Computed values

[PBEsol] Co₄Zn (#87), at 8 GPa: softest optical mode frequency at q = 0 (negative if unstable) = 192.1 cm^-1
[HSE06] Fr₂MoCl₆ (#225): calculated minimum direct energy gap = 1.64 eV
[r²SCAN] CaY₂BiO₆ (#146): compression modulus = 121 GPa
[r²SCAN] CuFeCr₄Se₈ (#216): band gap pressure coefficient = -28.9 meV/GPa, calculated slope of Eg versus the natural logarithm of volume = 2.26 eV, volume scaling exponent of the magnetic moment = 0.55, bulk modulus = 78.1 GPa
[r2SCAN+rVV10] Nb₃SeI₃Br₄ (#156), at 600 K: phonon thermal conductivity = 1.4 W/m-K, lattice thermal conductivity κ_pure of isotopically pure material = 1.4 W/m-K, lattice thermal conductivity including grain-boundary scattering (100 nm grains) = 1.1 W/m-K, lattice thermal diffusivity (D_lat) = 0.99 mm²/s, CV = 1.45 MJ/(m³ K), specific-heat-weighted anharmonic phonon linewidth in percent of frequency = 2.2
[r²SCAN] MgCo₃In₂ (#123): worst-axis ρ0λ = 29.3 ×10⁻¹⁶ Ω m²
[r2SCAN with HSE06 band edges] double perovskite Sr₂InNbO₆ (#14), Li(Sr) center: (+/0) level relative to the valence band maximum = 0.87 eV, (+/0) level's depth below the conduction band minimum = 4.40 eV, (0/-) level relative to the valence band maximum = 0.90 eV, (0/-) level's depth below the conduction band minimum = 4.38 eV
[r²SCAN] Ir₂Si (#225) (remark: metallic, and in good metals electrons carry most of the heat): PBEsol Wiedemann-Franz electronic thermal conductivity κel at 300 K = 100 W/m-K, bulk-to-shear modulus ratio = 3.85, longitudinal speed of sound = 4.90 km/s, shear wave velocity = 2.15 km/s, average elastic wave velocity vm = 2.43 km/s, Debye temperature TD = 295 K, κL,min = 0.85 W/m-K
[PBEsol+DMFT] HfNb₂N (#129): highest long-lived on-site d-electron moment in the paramagnetic (PM) phase = 0.167 Bohr magnetons, instantaneous d-shell moment (maximum over sites) = 1.736 Bohr magnetons, quasiparticle mass enhancement = 1.105
[r2SCAN and HSE06] Gd2Si2O7 (P-1): strongest infrared line wavenumber = 840 cm^-1, integrated intensity of the strongest infrared absorption band = 652 km/mol, sum of IR intensities = 8836 km/mol, frequency of the highest polar LO mode = 1080 cm^-1
[r2SCAN with HSE06 band edges] Bi₃(TeO₆)(BO₃) (#173), Sn(Bi) center: (+/-) level relative to the valence band maximum = 2.41 eV, (+/-) level's depth below the conduction band minimum = 1.62 eV
[r²SCAN] zinc blende MgS: mean Mg Bader volume = 6.3 Å³, mean S Bader volume = 39.0 Å³